Computed values

formula, space group, method, result
KLi2BiS4, I-42m, r2SCAN+D4, direction-averaged optical dielectric constant 5.034; static refractive index n(0) averaged over directions 2.244
A-site-ordered spinel CuInCr4Se8, -, r2SCAN+U and HSE06, "highest thickness-shear piezoelectric coupling K² 0.2 %; largest thin-film piezoelectric coefficient e31,f 0.09 C/m²; largest energy harvesting figure of merit e31,f²/ε 0.1 GPa"